Computed values

Mg2Ge2PSb3 [C2]
functional: mTASK
calculated band-gap energy: 1.5 eV

La2MgGaS5 [Cmc21]
functional: HSE06
calculated band-gap energy: 0.0 eV

Sc3S2 [R-3m], under uniaxial strain of -1.2% in the [0001] direction
functional: SCAN+rVV10
calculated band-gap energy: 0.0 eV

Ge3C [P-4m2]
functional: HSE06
calculated band-gap energy: 0.0 eV

CsK2HgBr5 [Immm]
functional: HSE06
calculated band-gap energy: 2.4 eV

BiSb5SeTe8 [Cm], 2D sheet, 2-layer slab
functional: HSEsol
calculated band-gap energy: 0.7 eV

Al5GaN2P3As [Cm]
functional: HSE06
calculated band-gap energy: 1.0 eV

K2CeMgS4 [P2/m]
functional: HSE06
calculated band-gap energy: 2.3 eV

ZnO [F-43m], -2.4% uniaxial strain along [001]
functional: PBEsol0
calculated band-gap energy: 3.0 eV
measured: unstrained ZnO (zinc blende, F-43m): band gap 3.27 eV

PrNdPm2N4 [P2/m]
functional: HSE06
remark: 4f levels left out
calculated band-gap energy: 0.6 eV

Tm2(CO3)3 [I213]
functional: r²SCAN
remark: 4f levels left out
calculated band-gap energy: 6.6 eV

Bi4FeAl7O18 [P2]
functional: HSE06
calculated band-gap energy: 4.0 eV

Al2Se3 [Pna21], under uniaxial strain of -1.6% in the [100] direction
functional: HSE06
calculated band-gap energy: 1.9 eV
measured: unstrained Al2Se3 (α): band gap 3.1 eV

Sc8CP3S3 [R-3m]
functional: r²SCAN
calculated band-gap energy: 0.0 eV

PbZnSe2 [P4/mmm], with the lattice vectors of PbCdSe2
functional: M06-SX
calculated band-gap energy: 0.0 eV

Hg2SnSiAs4 [I-42m]
functional: r²SCAN
calculated band-gap energy: 0.0 eV

LiPtAsO5 [P-1]
functional: HSE06
calculated band-gap energy: 4.0 eV

LiMg2Ga [Fm-3m]
functional: r²SCAN
calculated band-gap energy: 0.0 eV

RuAl5 [I4/mcm]
functional: r²SCAN
calculated band-gap energy: 0.0 eV

Tl4WO5 [I4]
functional: DD-r2SCANH with spin-orbit coupling
calculated band-gap energy: 2.8 eV

K3NaPa2Se6 [C2/m]
functional: HSE06
calculated band-gap energy: 2.1 eV

YAu8 [I4/mmm]
functional: r²SCAN
calculated band-gap energy: 0.0 eV

cadmium thiogallate (CdGa2S4), r2SCAN-optimized structure
functional: B3LYP
calculated band-gap energy: 3.6 eV
measured: band gap 3.44 eV (298 K, direct; nature of gap disputed, absorption)

Pt6AuZn [P4/mmm]
functional: r²SCAN
calculated band-gap energy: 0.0 eV

KTlIrF6 [P-31c]
functional: HSE06
calculated band-gap energy: 2.1 eV

Ba2ZnO3 [Immm], under uniaxial strain of +1% in the [100] direction
functional: DSH
calculated band-gap energy: 3.2 eV

Ti4O5 [I4/m], +3% strain along the [001] axis, no transverse cell relaxation
functional: GFN1-xTB (tight binding)
calculated band-gap energy: 0.0 eV

Hf2SnSe6 [P-3m1], +0.5% biaxial strain in the (0001) plane
functional: N12-SX
calculated band-gap energy: 1.2 eV

HfFe4As2 [P42/mnm]
functional: r²SCAN
calculated band-gap energy: 0.0 eV

Si3C [P63mc]
functional: LDA
calculated band-gap energy: 0.0 eV

KH2Te [Cmcm]
functional: r²SCAN
calculated band-gap energy: 0.0 eV

CeDyHo2N4 [P2/m]
functional: HSE06
remark: 4f levels left out
calculated band-gap energy: 0.0 eV